Sr2Co3RuGe4 in No. 115 by r2SCAN => Co 3d PDOS per atom integrated over occupied states 7.9, centroid of the occupied Co 3d PDOS (EF = 0) -1.88 eV, Ru 4d PDOS per atom integrated over occupied states 7.6, centroid of the occupied Ru 4d PDOS (EF = 0) -2.42 eV, Ge 4s PDOS per atom integrated over occupied states 1.5, centroid of the occupied Ge 4s PDOS (EF = 0) -8.92 eV
HoAu3Al7 in No. 167 by PBEsol => G 67 GPa, tensile modulus 168 GPa
Mg3HgZn2Te6 in P3m1 by HSE06 => a-axis lattice constant 4.497 Å, unit-cell parameter c 22.22 Å, volumetric mass density 4.991 g/cc, nearest-neighbor distance averaged over all atoms 2.737 Å
Sc6IrAl5 in Cmmm by r2SCAN => elastic constant C11 190 GPa, elastic constant C12 1.4 GPa, elastic constant C13 85.3 GPa, elastic constant C22 192 GPa, elastic constant C23 77.5 GPa, elastic constant C33 120 GPa